Computed values

Rb3Hg4F12 in Im-3 / r2SCAN meta-GGA (remark: metallic, and in good metals electrons carry most of the heat) / bulk over shear modulus: 3.37 / longitudinal sound speed: 3.66 km/s / transverse sound speed: 1.69 km/s / mean sound speed: 1.90 km/s / Debye temperature: 213 K / minimum lattice thermal conductivity: 0.55 W/(m K)
strontium holmium oxide (SrHo2O4) in Pnma / r2SCAN meta-GGA / bulk over shear modulus: 1.77 / longitudinal sound speed: 5.30 km/s / transverse sound speed: 3.01 km/s / mean sound speed: 3.35 km/s / Debye temperature: 410 K / minimum lattice thermal conductivity: 1.1 W/(m K)
Sr-Ir-Cu-Al compound SrIrCuAl5 in Imm2 / r2SCAN meta-GGA (remark: metallic, and in good metals electrons carry most of the heat) / bulk over shear modulus: 1.48 / longitudinal sound speed: 5.45 km/s / transverse sound speed: 3.25 km/s / mean sound speed: 3.60 km/s / Debye temperature: 406 K / minimum lattice thermal conductivity: 0.95 W/(m K)
Y2W3Si4 in P21/c / r2SCAN meta-GGA (remark: metallic, and in good metals electrons carry most of the heat) / bulk over shear modulus: 1.61 / longitudinal sound speed: 5.88 km/s / transverse sound speed: 3.43 km/s / mean sound speed: 3.80 km/s / Debye temperature: 443 K / minimum lattice thermal conductivity: 1.1 W/(m K)